First-principles data

compound	symmetry	functional	result
monoclinic PtNi₃GeSi₃	Pm	GGA-PBEsol	unit-cell volume 103.6 Å³; number of formula units Z 1; volume per atom 12.96 Å³
Ti4C3O	Pm-3m	r²SCAN	unit-cell volume 79.60 Å³; number of atoms in the cell 8
CuC4N2H4Cl2	C2/m	r2SCAN+rVV10	unit-cell volume (26 atoms) 291.5 Å³
trigonal Ca₃Cu₂	P-3m1	r2SCAN+SOC	unit-cell volume 133.3 Å³; number of atoms in the cell 5
orthorhombic SrCu₂O₃	Cmmm	SevenNet-l3i5 (machine-learned potential)	unit-cell volume 163.3 Å³; number of formula units Z 2
triclinic Sc₂ZrO₅	P-1	r²SCAN	unit-cell volume 374.7 Å³; number of atoms in the cell 32
L12 Fe3Ni	Pm-3m	PET-OMat-S (machine-learned potential)	unit-cell volume (Z = 1) 46.35 Å³
orthorhombic Ca₈Y₄Cu₃O₆N₆	Immm	r²SCAN	unit-cell volume (54 atoms) 779.8 Å³
monoclinic HfZr₄BN₄	Cm	r²SCAN	unit-cell volume 248.6 Å³; number of formula units Z 2
monoclinic Ga₂AlAs₃	Cm	HSE	unit-cell volume 548.7 Å³; number of formula units Z 4
tetragonal WRu₄Al₃	I4/mmm	GGA-PBEsol	unit-cell volume (Z = 2) 216.7 Å³
Pb2FeBiO6	Fm-3m	PET-OMat-S (machine-learned potential)	unit-cell volume (Z = 4) 563.2 Å³
tetragonal NiSn₂	I4/mcm	HSE	unit-cell volume (Z = 4) 223.8 Å³
thortveitite-type Cu₂As₂O₇	-	CHGNet 0.3.0 (machine-learned potential)	unit-cell volume (22 atoms) 291.2 Å³; volume per atom 13.24 Å³
tetragonal Ti₁₂Cu₃Ni	I4/mmm	r2SCAN+rVV10	unit-cell volume (32 atoms) 493.5 Å³
Na3MoO4Cl	P4/nmm	r2SCAN+D3	unit-cell volume 288.7 Å³; number of formula units Z 2